First-principles data

| compound | symmetry | theory | remark | result |
|---|---|---|---|---|
| rhombohedral indium(III) oxide | R-3 | r2SCAN+D3(BJ)-ATM | - | unit cell volume (hexagonal axes) 401.0 Å³; number of formula units Z 6; volume per atom 13.37 Å³ |
| NbPt3S8 | P-3m1 | r2SCAN+D3(BJ) | - | unit-cell volume (Z = 1) 233.6 Å³ |
| trigonal LaScGaN3 | P3m1 | PET-OMat-S (machine-learned potential) | - | unit cell volume 78.36 Å³; number of atoms in the cell 6; volume per atom 13.06 Å³ |
| vacancy-ordered double perovskite cesium tin(IV) chloride | - | PET-MAD-S 1.6 (machine-learned potential) | - | unit cell volume 1148 Å³; number of atoms in the cell 36 |
| tetragonal Sr2RuSnO6 | I4/m | SevenNet-0 (machine-learned potential) | not the ground state | conventional cell volume (Z = 2) 265.5 Å³ |
| monoclinic Cs4AsP5 | Cm | HSE | - | volume of the conventional unit cell 748.7 Å³; number of formula units Z 2 |
| In8Al2P6Sb3As | Pm | DFT-LDA | - | unit cell volume 532.0 Å³; number of atoms in the cell 20 |
| tetragonal Cs2ZnSiTe4 | I-42m | r²SCAN | - | conventional cell volume (16 atoms) 599.5 Å³ |
| orthorhombic CsAg2PS4 | I222 | r2SCAN+rVV10 | - | unit cell volume 402.2 Å³; number of formula units Z 2; volume per atom 25.14 Å³ |
| orthorhombic CdZnMnTe3 | Imm2 | r²SCAN | - | volume of the conventional unit cell (12 atoms) 379.8 Å³ |
| tetragonal Ti2TaNbRu4 | P4/mmm | GGA-PBE | - | volume of the conventional unit cell 122.5 Å³; number of formula units Z 1 |
| orthorhombic BaCeO2I | Cmcm | r2SCAN+U | - | cell volume 527.8 Å³; number of atoms in the cell 20; volume per atom 26.39 Å³ |
| monoclinic Mg2CdZnSe4 | Cm | r²SCAN | - | unit cell volume (16 atoms) 416.1 Å³; volume per atom 26.00 Å³ |
| In3GaS4 | Pm | GGA-PBEsol | - | cell volume V (8 atoms) 177.9 Å³; volume per atom 22.24 Å³ |
| monoclinic LiCr3O(PO4)3 | P2_1/m | HSE | - | volume of the conventional unit cell 463.2 Å³; number of formula units Z 2 |
| monoclinic Rb2Li2SnO4 | P2_1/c | r²SCAN | - | unit cell volume (Z = 4) 595.8 Å³ |
| orthorhombic LaYAl2 | Amm2 | DFT-LDA | - | conventional cell volume (Z = 2) 206.6 Å³ |
| Ti3C2Ge | P63/mmc | r2SCAN+rVV10 | - | volume of the conventional unit cell 146.7 Å³; number of formula units Z 2 |
| tetragonal TaMoO5 | P4/nmm | GGA-PBEsol | - | unit cell volume 194.1 Å³; number of atoms in the cell 14 |
| orthorhombic Co5Ga3 | Cmmm | r²SCAN | - | volume of the unit cell 185.3 Å³; number of atoms in the cell 16 |
| orthorhombic YZn3Co2 | Cmmm | r2SCAN+rVV10 | - | volume of the unit cell (12 atoms) 181.7 Å³; volume per atom 15.15 Å³ |
| cubic dibarium silicide | Fm-3m | PET-OMat-S (machine-learned potential) | - | conventional cell volume (Z = 4) 519.3 Å³ |
| HfSi5C4Ge2 | Pmm2 | PET-MAD-S 1.6 (machine-learned potential) | - | conventional cell volume 170.0 Å³; number of formula units Z 1; volume per atom 14.17 Å³ |
| Mg2CdZnO4 | Amm2 | GGA-PBEsol | - | volume of the conventional unit cell 205.6 Å³; number of formula units Z 2 |
| monoclinic CoPt2Ni | C2/m | r²SCAN | - | unit cell volume 107.2 Å³; number of atoms in the cell 8 |
| cubic Fe3Sn | Pm-3m | CHGNet 0.3.0 (machine-learned potential) | - | conventional cell volume 55.75 Å³; number of formula units Z 1; volume per atom 13.94 Å³ |
| tetragonal WTiSi4 | P4/nmm | GGA-PBEsol | - | conventional cell volume (Z = 2) 163.3 Å³ |
| PtF2 | P21/c | r²SCAN | - | cell volume V 87.36 Å³; number of atoms in the cell 6 |
| rhombohedral PZO | R-3 | GGA-PBEsol | - | cell volume V (hexagonal axes) 490.0 Å³; number of formula units Z 6 |
| orthorhombic manganese sesquioxide | Pbcn | r2SCAN+rVV10 | - | unit cell volume (20 atoms) 195.4 Å³; volume per atom 9.770 Å³ |
| tetragonal NbW | P4/nmm | GGA-PBEsol | - | unit cell volume (8 atoms) 131.8 Å³ |
| kagome metal CsTi3Bi5 | - | r2SCAN+rVV10 | - | unit cell volume (9 atoms) 272.1 Å³ |